First-principles data

NbVO4 (space group I41md)
functional: DFT-r2SCAN
net magnetic moment: 2.00 μB/formula unit

K2Cu2ZnO4 (space group I4/mmm)
functional: DFT-r2SCAN
net magnetic moment: 0.00 μB/formula unit

Sr3Co2RhO9 (space group Cm)
functional: r²SCAN+U
net magnetic moment: 0.00 μB/formula unit

MgMnO2(OH)2 (space group Fdd2)
functional: DFT-PBE
net magnetic moment: 0.00 μB/formula unit

Zr2CO (space group R-3m)
functional: DFT-r2SCAN
net magnetic moment: 0.00 μB/formula unit

Ba3Ca7Ga4 (space group C2/m)
functional: DFT-r2SCAN
net magnetic moment: 0.00 μB/formula unit

VCuP (space group Pnma)
functional: DFT-r2SCAN
net magnetic moment: 0.00 μB/formula unit

CaNi4Cu (space group P-6m2)
functional: DFT-r2SCAN
net magnetic moment: 1.82 μB/formula unit

YInO2 (space group R-3m)
functional: r²SCAN+rVV10
net magnetic moment: 0.00 μB/formula unit

Ti6Ni16Si7 (space group Fm-3m)
functional: DFT-r2SCAN
net magnetic moment: 0.00 μB/formula unit

Ru2Co8In5Ga (space group I4/mmm)
functional: DFT-PBEsol
remark: another spin order may be lower
net magnetic moment: 7.91 μB/formula unit

Al2Se5 (space group C2/m)
functional: rev-vdW-DF2
net magnetic moment: 0.00 μB/formula unit

Zn5OS4 (space group P1)
functional: DFT-r2SCAN
net magnetic moment: 0.00 μB/formula unit

La3Ni5HfO14 (space group P321)
functional: PBE+U
remark: another spin order may be lower
net magnetic moment: 3.0 μB/formula unit

AgNiO2 (silver nickel oxide) (space group C2/c)
functional: MS-PBEl
remark: another spin order may be lower
net magnetic moment: 1.0 μB/formula unit

GaNbO3 (space group R-3)
functional: DFT-r2SCAN
net magnetic moment: 0.00 μB/formula unit